Q: What does TPSS give for TiZrMoIr (space group F-43m) (constrained to the TiTaMoIr lattice)?
A: The calculated E<sub>g</sub> is 0.00 eV.

Task: estimate the DFT-HSE06 result for ThTe3 (space group Cmcm).
Answer: calculated E<sub>g</sub> 0.76 eV

Q: What does HSE12 give for Sr2PtZn (space group P21/m)?
A: The calculated E<sub>g</sub> is 0.00 eV.

Task: estimate the DFT-r2SCAN result for K3Ca2H7 (space group I4/mmm).
Answer: calculated E<sub>g</sub> 3.71 eV